Formula; Space group; Case; Theory; Remark; Result
tetragonal CoPd₂Zn; P4mm; -; PBEsol+DMFT; -; Sommerfeld constant 76.36 mJ/(mol K²)
orthorhombic Cu₃PdY₃; Imm2; -; DFT-r2SCAN; -; "E_hull 58 meV/atom; cohesive energy of the solid 4.41 eV/atom; total DOS at the Fermi energy 0.71 per eV per atom; γ_band 11.69 mJ/(mol K²); density 6.45 g/cm^3"
Ni2CuSb; I4/mmm; -; DFT-r2SCAN; -; "E_hull 67 meV/atom; cohesive energy of the solid 4.00 eV/atom; total DOS at the Fermi energy 0.47 per eV per atom; γ_band 4.40 mJ/(mol K²); density 9.67 g/cm^3; ΔE_f with SOC -0.056 eV/atom"
LaRhNiSnSb; P4/nmm; (100) surface, 8.8 Å film; PBEsol+DMFT; -; Sommerfeld constant 5.595 mJ/(mol K²)
tetragonal lithium iron arsenide (LiFeAs); P4/nmm; -; DFT-r2SCAN; -; "isochoric heat capacity C_V at T = 50 K 13.5 J/(mol K); isochoric heat capacity C_V at T = 100 K 38.4 J/(mol K); isochoric heat capacity C_V at T = 200 K 61.2 J/(mol K); isochoric heat capacity C_V at T = 298 K 68.1 J/(mol K); isochoric heat capacity C_V at T = 600 K 73.2 J/(mol K); isochoric heat capacity C_V at T = 1000 K 74.1 J/(mol K)"
orthorhombic Ga₃PtRh; Immm; -; DFT-r2SCAN; -; "E_hull 88 meV/atom; cohesive energy of the solid 4.51 eV/atom; total DOS at the Fermi energy 0.30 per eV per atom; γ_band 3.55 mJ/(mol K²); density 10.75 g/cm^3; ΔE_f with SOC -0.570 eV/atom"
tetragonal Ni₄PtRh₄; I4/mmm; -; DFT-r2SCAN; -; "E_hull 37 meV/atom; cohesive energy of the solid 5.12 eV/atom; total DOS at the Fermi energy 0.79 per eV per atom; γ_band 16.83 mJ/(mol K²); density 12.13 g/cm^3; ΔE_f with SOC -0.003 eV/atom"
orthorhombic NbPSe; Immm; -; PBEsol+DMFT; -; Sommerfeld constant 3.138 mJ/(mol K²)
cubic BCd₂Pt₆; Fm3̄m; element: B; a learned potential, harmonic, on a structure that the potential relaxed and DFT didn't; -; "first phononic band gap edge ratio from a machine-learned interatomic potential (upper/lower, 1 when there is no gap) 2.77; vibrational zero-point energy calculated with a machine learning force field 31.6 meV/atom; vibrational entropy at 298 K from a machine-learning potential 335.7 J/(mol K); B-projected average phonon frequency ⟨ω⟩ (ML potential) 577 cm^-1; 1D u_rms (B, 298 K, ML potential) 0.077 Å"
orthorhombic AuNiTa; Imm2; -; DFT-r2SCAN; -; "E_hull 56 meV/atom; cohesive energy of the solid 5.50 eV/atom; total DOS at the Fermi energy 0.52 per eV per atom; γ_band 3.72 mJ/(mol K²); density 16.08 g/cm^3; ΔE_f with SOC -0.189 eV/atom"
TiSn2Se6; R-3; -; PBEsol+DMFT; -; Sommerfeld constant 8.154 mJ/(mol K²)
amorphous Ga46Sn44Zn10 oxide; -; -; r2SCAN+rVV10; a learned potential made the glass; "vibrational entropy at 300 K 2.35 k_B per atom; zero-point vibrational energy 69.1 meV/atom"
orthorhombic Ag₂NiZr; Cmcm; -; PET-MAD, harmonic, on a structure that the potential relaxed and DFT didn't; -; "first phononic band gap edge ratio from a machine-learned interatomic potential (upper/lower, 1 when there is no gap) 1; vibrational zero-point energy calculated with a machine learning force field 24.4 meV/atom; vibrational entropy at 298 K from a machine-learning potential 156.8 J/(mol K)"
tetragonal As₃La₂PPt₄; P4̄m2; -; DFT-r2SCAN; -; "E_hull 91 meV/atom; cohesive energy of the solid 5.31 eV/atom; total DOS at the Fermi energy 0.27 per eV per atom; γ_band 6.3 mJ/(mol K²); density 11.25 g/cm^3; ΔE_f with SOC -1.031 eV/atom"
Mg2NiIn; P4/mmm; -; DFT-r2SCAN; -; "E_hull 54 meV/atom; cohesive energy of the solid 2.74 eV/atom; total DOS at the Fermi energy 0.36 per eV per atom; γ_band 3.40 mJ/(mol K²); density 5.14 g/cm^3"
ErRu2Ge2; I4/mmm; -; DFT-r2SCAN; -; "E_hull 0.0 meV/atom; total DOS at the Fermi energy 0.43 per eV per atom; γ_band 5.05 mJ/(mol K²); density 9.83 g/cm^3"
hexagonal SiSn₃Zr₅; P6₃/mcm; -; DFT-r2SCAN; -; "E_hull 0.0 meV/atom; cohesive energy of the solid 5.54 eV/atom; total DOS at the Fermi energy 0.52 per eV per atom; γ_band 10.98 mJ/(mol K²); density 7.29 g/cm^3; ΔE_f with SOC -0.776 eV/atom"
tetragonal MgMnPd₂; P4/mmm; -; DFT-r2SCAN; -; "E_hull 21 meV/atom; cohesive energy of the solid 3.90 eV/atom; total DOS at the Fermi energy 0.16 per eV per atom; γ_band 1.52 mJ/(mol K²); density 7.94 g/cm^3"
cubic AuPd₇; Fm3̄m; -; DFT-r2SCAN; -; "E_hull 5 meV/atom; cohesive energy of the solid 4.04 eV/atom; total DOS at the Fermi energy 1.23 per eV per atom; γ_band 23.12 mJ/(mol K²); density 12.79 g/cm^3; ΔE_f with SOC -0.027 eV/atom"
cubic AgIrY₂; Fm3̄m; -; DFT-r2SCAN; -; "E_hull 15 meV/atom; cohesive energy of the solid 5.19 eV/atom; total DOS at the Fermi energy 0.56 per eV per atom; γ_band 5.28 mJ/(mol K²); density 9.23 g/cm^3; ΔE_f with SOC -0.623 eV/atom"
Zr2Co2Ir2ZnAl; P-4m2; -; DFT-r2SCAN; -; "E_hull 53 meV/atom; cohesive energy of the solid 5.68 eV/atom; total DOS at the Fermi energy 0.29 per eV per atom; γ_band 5.52 mJ/(mol K²); density 10.74 g/cm^3; ΔE_f with SOC -0.650 eV/atom"
FeB-type NiY; -; -; r2SCAN+DMFT at 600 K with a fixed double counting; -; "magnetic-ion share of the DMFT DOS at the gap edge where that share is smaller (0 if gapless or if a wide band sets the gap) 0.00 %; electronic heat capacity coefficient by DMFT 3.94 mJ/(mol K²)"
rhombohedral Al₃Ca₂Pd; R3̄m; -; DFT-r2SCAN; -; "E_hull 34 meV/atom; cohesive energy of the solid 3.74 eV/atom; total DOS at the Fermi energy 0.47 per eV per atom; γ_band 6.66 mJ/(mol K²); density 3.69 g/cm^3"
monoclinic BaCr₂O₆Ru; C2/m; -; PET-OMat, harmonic, at constant volume, on a structure that the potential relaxed and DFT didn't; -; lattice specific heat C_v at 298 K (harmonic phonons, ML potential) 197 J/(mol K)
orthorhombic Co₆GeSi₂Zn₃; Cmmm; -; PBEsol+DMFT; -; Sommerfeld constant 26.78 mJ/(mol K²)
LaPdAgAl2; P4/nmm; -; DFT-r2SCAN; -; "E_hull 56 meV/atom; cohesive energy of the solid 4.23 eV/atom; total DOS at the Fermi energy 0.64 per eV per atom; γ_band 7.55 mJ/(mol K²); density 6.56 g/cm^3"
monoclinic CsNiPaS₃; P2₁/m; -; r2SCAN+rVV10; -; "E_hull 42 meV/atom; cohesive energy of the solid 5.13 eV/atom; total DOS at the Fermi energy 0.37 per eV per atom; γ_band 5.22 mJ/(mol K²); density 5.47 g/cm^3; ΔE_f with SOC -1.505 eV/atom"
tetragonal AgLa₈Rh₅; I4̄; -; DFT-r2SCAN; -; "E_hull 4 meV/atom; cohesive energy of the solid 5.05 eV/atom; total DOS at the Fermi energy 0.28 per eV per atom; γ_band 9.2 mJ/(mol K²); density 7.69 g/cm^3"
triclinic LaNiO₄; P1̄; -; r2SCAN+U; -; "vibrational entropy at 50 K 9.6 J/(mol K); vibrational entropy at 100 K 33.6 J/(mol K); vibrational entropy at 200 K 83.4 J/(mol K); vibrational entropy at 298 K 125.4 J/(mol K); vibrational entropy at 600 K 214.8 J/(mol K); vibrational entropy at 1000 K 288.0 J/(mol K)"
tetragonal BaMg₉Zn₂; I4₁/amd; -; DFT-r2SCAN; -; "E_hull 0.0 meV/atom; cohesive energy of the solid 1.81 eV/atom; total DOS at the Fermi energy 0.35 per eV per atom; γ_band 9.7 mJ/(mol K²); density 2.85 g/cm^3"
tetragonal FeGa₄Ru₃; P4/mmm; -; PBEsol+DMFT; -; Sommerfeld constant 48.552 mJ/(mol K²)
YSc4Ga5; P4/mmm; -; DFT-r2SCAN; -; "E_hull 74 meV/atom; cohesive energy of the solid 4.07 eV/atom; total DOS at the Fermi energy 0.41 per eV per atom; γ_band 9.7 mJ/(mol K²); density 5.28 g/cm^3"